fluorite titanium dioxide
functional: LAK
volume of the conventional unit cell (Z = 4): 113.3 Å³
volume per atom: 9.438 Å³

LiNbO3-type magnesium titanate (R3c)
functional: DFT (PBE)
volume of the conventional unit cell (hexagonal axes, Z = 6): 318.6 Å³
volume per atom: 10.62 Å³

B11 TiAg
functional: AM05
volume of the conventional unit cell (4 atoms): 66.48 Å³
volume per atom: 16.62 Å³

Cs4CeAc3Se8 (R-3m)
functional: r2SCAN+rVV10
volume of the conventional unit cell (hexagonal axes): 1795 Å³
number of atoms in the cell: 48

Ta3Mn (P4/mmm)
functional: OFR2
volume of the conventional unit cell: 63.57 Å³
number of formula units Z: 1

Pa2GeAs3 (P-4m2)
functional: r2SCAN meta-GGA
volume of the conventional unit cell: 130.9 Å³
number of atoms in the cell: 6

SrMgO2 (P4/nmm)
functional: DFT-LDA
volume of the conventional unit cell: 105.8 Å³
number of atoms in the cell: 8

VMnCoGa (F-43m)
functional: r2SCAN meta-GGA
volume of the conventional unit cell: 196.3 Å³
number of atoms in the cell: 16